First-principles data

Crystal & Symmetry & System & Method & Remark & Result \\
\hline
A15 W₃Si & - & - & r²SCAN & - & root mean square Fermi speed 0.74 ×10⁶ m/s; coupling weighted logarithmic mean phonon energy 18 meV; coupling weighted root mean square phonon energy 21 meV; lambda times mean square phonon energy 200 meV²; phonon energy below which half of lambda lies 17 meV; highest phonon energy 41 meV \\
Ti6MnBi2 & P-62m & - & r²SCAN & - & mean Bader basin volume (Ti) 13.5 Å³; mean Bader basin volume (Mn) 23.2 Å³; mean Bader basin volume (Bi) 31.8 Å³ \\
K₂ZnBr₄ & No. 4 & p-type transport & HSE06 with spin–orbit coupling & - & Seebeck coefficient at 900 K (doping 1e+18 per cm³) 732 μV/K; Seebeck coefficient at 900 K (doping 1e+19 per cm³) 534 μV/K; Seebeck coefficient at 900 K (doping 1e+20 per cm³) 337 μV/K; Seebeck coefficient at 900 K (doping 1e+21 per cm³) 149 μV/K \\
orthorhombic SrCuO₂ & - & - & PBEsol+DMFT & - & largest lasting moment of a d shell in the paramagnet 0.794 μB; largest instantaneous moment of a d shell 0.922 μB \\
Y8Sb4AsSe3 & R-3m & - & r²SCAN+rVV10 & - & unscreened plasma energy of free electrons 4.12 eV; lowest plasmon 15.62 eV; sunlight absorbed by an opaque piece 61 %; daylight through a 10 nm film 48 %; width of hyperbolic range 0.00 eV; mean interband ε2 from 800 to 2500 nm 2.3 \\
SrY₃Fe₄O₁₂ & No. 6 & - & r²SCAN+U & - & elastic constant (C44) 103 GPa; elastic constant (C55) 64.6 GPa; elastic constant (C66) 90.3 GPa; elastic constant (C15) 6.6 GPa; elastic constant (C25) 0.5 GPa; elastic constant (C35) 0.4 GPa \\
Li2Sr4Ca7Si4S14 & P-3m1 & - & r²SCAN+rVV10 & - & magnetic moment 0.00 μB/atom \\
Au₃Cu & No. 139 & - & RPA@r²SCAN & - & energy relative to the Pm-3m structure 0.12 meV/atom \\
m-ZrO₂ & - & Mg_Zr–Sc_Zr center & HSE06 & shallow levels aren't counted & lowest stable charge -3 e \\
TbRhO3 & Pnma & at 600 K & r²SCAN & - & frequency below which heat is carried (50%) 70 cm-1; frequency below which heat is carried (90%) 382 cm-1 \\
Y₂Au₃GaAl₄ & No. 115 & - & r²SCAN & - & states at the Fermi level per eV per atom of its element (Y 4d) 0.66; states at the Fermi level per eV per atom of its element (Au 5d) 0.073; states at the Fermi level per eV per atom of its element (Ga 4s) 0.040; states at the Fermi level per eV per atom of its element (Ga 4p) 0.22; states at the Fermi level per eV per atom of its element (Al 3p) 0.25 \\
a-Si-O-N (N/(N+O) = 0.5) & - & - & r²SCAN+rVV10 & a learned potential made the glass; this method failed its lab check; its conductivities tend to be low & Allen-Feldman thermal conductivity (100 K) 0.451 W/(m K); Allen-Feldman thermal conductivity (150 K) 0.700 W/(m K); Allen-Feldman thermal conductivity (200 K) 0.887 W/(m K); Allen-Feldman thermal conductivity (250 K) 1.03 W/(m K); Allen-Feldman thermal conductivity (400 K) 1.28 W/(m K); Allen-Feldman thermal conductivity (500 K) 1.37 W/(m K) \\
Er2Ni2In & P4/mbm & - & r²SCAN & - & volume 19.1 Å³/atom \\
RbGeCl3 & P21/m & - & r²SCAN+rVV10 & - & energy above hull 0.0 meV/atom; cohesive energy 3.33 eV/atom; density 2.97 g/cm³ \\
Ni₉AlB₈ & No. 63 & - & r²SCAN & - & mean Bader basin volume (Ni) 10.1 Å³; mean Bader basin volume (Al) 6.8 Å³; mean Bader basin volume (B) 6.8 Å³ \\
Ag₂SiSe₃ & No. 36 & - & r²SCAN+rVV10 & - & elastic constant (C44) 10.1 GPa; elastic constant (C55) 13.8 GPa; elastic constant (C66) 12.6 GPa \\
Cs₃(B₁₂H₁₂)I & No. 166 & - & r²SCAN & - & calculated least direct gap with spin-orbit coupling 4.86 eV \\
MgNiBN & No. 129 & - & r²SCAN & metallic, and in good metals electrons carry most of the heat & bulk over shear modulus 1.87; longitudinal sound speed 8.00 km/s; transverse sound speed 4.47 km/s; mean sound speed 4.98 km/s; Debye temperature 689 K; minimum lattice thermal conductivity 2.0 W/(m K) \\
MnCrAl₂B₂ & No. 12 & - & optB86b-vdW & - & calculated band gap 0.00 eV \\
HfNbMo₂N₄ & No. 156 & point defect W_Nb, 1 in 4 & r²SCAN+SOC & - & density of states within about 0.4 eV of the Fermi level 0.477 states/eV per atom \\
Ca₃MgSi₂O₈(100) slab & No. 14 & outermost layer O (out of CaO₂), subsurface CaO (out of CaO₂) and Si & r²SCAN & - & surface energy 1.19 J/m2 \\
TlSmTe2 & R-3m & - & r²SCAN+rVV10 & - & electron mass (in the ab plane) 0.40 m_e; electron mass (along c) 4.3 m_e \\
Ir6InB5 & C2/m & - & r²SCAN & - & formation energy -0.19 eV/atom \\
Si(001) contacted by HfSi, with Ge segregation & - & - & r²SCAN with HSE06 band edges & this method failed its lab check & electron barrier 0.38 eV; hole barrier 0.74 eV \\
NaLi₂CrF₆ & No. 146 & - & r²SCAN+U & - & effective density of valence states at 300 K 3.2e+21 per cm³; distance to the next valence band of its spin 0.00 eV; distance to the valence top of the other spin 2.32 eV \\
La₂Pd₄CuP₃ & No. 115 & - & r²SCAN & - & reflectance (450 nm) 41 %; reflectance (550 nm) 41 %; reflectance (633 nm) 45 %; reflectance (650 nm) 45 % \\
Fe₅Ni & No. 123 & - & r²SCAN & - & states at the Fermi level 0.66 per eV per atom \\
Cs₂PbGeBr₆ & No. 148 & at 3 GPa & HSE06 & - & calculated smallest direct gap 1.370 eV \\
Pb2Te3 & C2/c & Te vacancy, site 8f at 0.17 0.4 0.43, in the growth that favours it most & r²SCAN+rVV10 with HSE06 band edges & further charges may be stable & formation energy with Fermi level in mid gap 0.55 eV \\
Sc₄AsS₄ & No. 87 & - & MACE-MPA-0 (machine-learned potential) & - & formation energy -1.77 eV/atom \\
HfO2 & Pca21 & Al on Hf's site next to Y on Hf's site & PBE0 & the host may rearrange around Al_Hf–Y_Hf(+2); the host may rearrange around Al_Hf–Y_Hf(+1) & transition level above valence band (+2/+1) 0.86 eV \\
Y₃Mg₇Ru & No. 194 & - & r²SCAN & - & colour CIELAB (L*) 85; colour CIELAB (a*) 1; colour CIELAB (b*) 4; colour CIELAB (C*) 4 \\